SnAuY2 (space group Amm2)
functional: r2SCAN
main component Vzz of the EFG tensor at Sn: -7.31 ×10²¹ V/m²
EFG asymmetry parameter η at the Sn site: 0.23

Sr5Ge2N6 (space group C2/c), interstitial Ge, in equilibrium with the phases into which the crystal would decompose
functional: r²SCAN with HSE06 band edges
remark: further charges may be stable
E_f(q = -2, EF = E_VBM): 8.89 eV

GaSr2SbS5 (space group Cmc21)
functional: HSE06
high-frequency relative permittivity: 6.18
optical refractive index: 2.49
birefringence δ: 0.281
electronic zero-frequency reflectivity R(0): 0.182
αe: 32.9 Å³ per formula unit

MnFeRhGe (space group F-43m)
functional: HISS
remark: doubtful: the run may have ended in a false, metastable or unconverged electronic or spin state
electronic density of states near the Fermi level (within about 0.2 eV): 0.741 states/eV per atom
spin polarisation near the Fermi level: -57.02 %
highest spin magnetic moment among all atomic sites: 4.107 μ_B

VTaGe4 (space group C2/m)
functional: r2SCAN
elastic stiffness C11: 334 GPa
elastic stiffness C12: 83.8 GPa
elastic stiffness C13: 51.3 GPa
elastic stiffness C22: 246 GPa
elastic stiffness C23: 120 GPa
elastic stiffness C33: 284 GPa

film of Pm-3m NbO (100) on Fm-3m TaN (100), fit 2
functional: r²SCAN+rVV10
work of separation per unit area: 3.27 J/m^2
minimum interfacial distance: 2.02 Å
interfacial contact potential: -0.156 eV

Ga2Cu5Fe (space group P4/mmm)
functional: r2SCAN
magnetic polarization J: 0.31 T
spin polarization at the Fermi level: -22 %

TlNp2Br8 (space group P-1)
functional: r²SCAN+rVV10
Np-site μ_spin magnitude (incl. SOC): 3.25 μ_B
total spin magnetization with SOC: 6.75 μB per formula unit

AuPt4 (space group R-3m)
functional: r2SCAN
nearest-neighbour spacing d(Au–Au): 2.79 Å
nearest-neighbour spacing d(Pt–Pt): 2.79 Å

Ca2CoO4 (space group Immm)
functional: r²SCAN+U
bulk modulus B: 127 GPa

a-(Al0.62Lu0.38)2O3
functional: r²SCAN+rVV10
remark: a learned potential made the glass; this method failed its lab check; its conductivities tend to be low
600 K thermal conductivity by the Allen-Feldman (AF) method: 0.997 W/(m K)

Hf2CSe (space group P63/mmc), +1.6% biaxial strain in the (0001) plane
functional: SCAN
electronic density of states near the Fermi level (within about 0.2 eV): 0.168 states/eV per atom
E_strain: 8.559 meV per atom
⟨σ∥⟩ (tension positive): 5.413 GPa

H-LaBO3 (space group P21/m), boron self-interstitial
functional: r²SCAN with HSE06 band edges
remark: further charges may be stable
full width at half maximum of the emission band at 300 K for electron capture at charge +2: 0.93 eV

Mg5BaSb4 (space group P-3m1)
functional: r²SCAN+rVV10 and r²SCAN
electron Fröhlich coupling constant: 0.794
electron polaron binding energy Ep: 18 meV
polaron effective mass m*p (electron): 0.37 m_e
hole Fröhlich parameter αh: 0.763
polaronic binding energy of a hole: 17 meV
polaron-renormalized hole effective mass: 0.29 m_e

SrBr2 (space group Pnma), (001) slab, half a plane of Br termination above Sr, half a plane of Br and 2 Br
functional: r²SCAN+rVV10
out-of-plane displacement of outer bromine atoms (positive away from the slab centre): -0.22 Å

Al2Li3 (space group R-3m)
functional: r2SCAN
modulus of rigidity: 37 GPa
Young modulus: 85 GPa

GaZn3AgS5 (space group P1)
functional: r2SCAN
remark: signs depend on the cell's orientation
piezoelectric strain tensor component d21: 0.1 pC/N
piezoelectric strain tensor component d22: 0.0 pC/N
piezoelectric strain tensor component d23: 0.0 pC/N
piezoelectric strain tensor component d24: -0.2 pC/N
piezoelectric strain tensor component d25: -0.1 pC/N
piezoelectric strain tensor component d26: 4.5 pC/N

HMnCl3 (space group P-1), two-dimensional (2D) nanosheet, 2 layers
functional: PBEsol+DMFT
remark: not the ground state
largest lasting magnetic moment of any d shell in the paramagnetic regime: 4.869 μ_B
largest unscreened (instantaneous) d-shell local moment: 4.882 μ_B

Co2CdMg2O5 (space group P1)
functional: PBE+U
highest spin magnetic moment among all atomic sites: 2.690 μ_B

PrPt4In (space group F-43m), interstitial H
functional: r2SCAN
remark: 4f moments left out
H binding energy (one added atom): 0.10 eV
effective volume of one added hydrogen atom: 7.5 Å³
difference in total cell magnetic moment (with minus without one interstitial H atom): 0.00 μ_B

HfTa2B6 (space group P6/mmm)
functional: SevenNet-0 (machine-learned potential)
volume per atom: 9.5 Å3/atom

TaTi5O12 (space group C2/m)
functional: HSE06
smallest eigenvalue of the electron effective-mass tensor: 0.95 m_e
conduction-band effective mass along the heaviest axis: 1.4 m_e
electron density-of-states effective mass: 1.4 m_e
conduction-band effective DOS at 300 K: 4.3e+19 per cm³
effective hole mass: 1.6 m_e
minimum hole effective mass over all directions: 0.89 m_e

CrB-type AlZr
functional: r2SCAN
interband contribution to ε2 at 3 eV: 14
interband contribution to ε2 at 5 eV: 11

LiCs2H3 (space group Cmcm)
functional: r2SCAN
electron density-of-states effective mass: 1.9 m_e
conduction-band effective DOS at 300 K: 6.5e+19 per cm³
energy distance from the lowest conduction band to the next: 0.00 eV
effective hole mass: 3.5 m_e
valence-band density-of-states effective mass: 6.1 m_e
VB effective density of states at 300 K: 3.8e+20 per cm³

CuAcPbS3 (space group P21/m)
functional: r²SCAN+rVV10
NN Cu–S separation: 2.36 Å
NN Pb–S separation: 2.84 Å
NN Ac–S separation: 3.01 Å

Fe2BaF7 (space group P-1)
functional: HSE06
calculated energy gap: 1.15 eV

In5Bi3S12 (space group C2/m), sulfur vacancy, site 4i at 0.19 0 0.35, in the growth that favours it most
functional: r²SCAN with HSE06 band edges
remark: further charges may be stable
E_f(q = +2, EF = E_VBM): -2.29 eV
E_f(q = 0, EF = E_VBM): 0.90 eV

SnCdCu2Te3S (space group Cm), copper vacancy, in the growth that favours it most
functional: r²SCAN+rVV10 with HSE06 band edges
formation energy with the Fermi level at midgap: 0.24 eV

Al2LaSi2 (space group P-3m1)
functional: SevenNet-0 (machine-learned potential)
volume per atom: 21.9 Å3/atom

film of I4/mcm Ta5Si3 (101) on Fm-3m Rb2Se (111)
functional: r²SCAN+rVV10
minimum interfacial distance: 2.61 Å
interface dipole: 2.96 eV

CsTl6Bi2 (space group P4/mmm)
functional: r²SCAN+rVV10
density of states at the Fermi level: 0.53 per eV per atom

AlVTi4 (space group Amm2)
functional: PBEsol
incompressibility: 127 GPa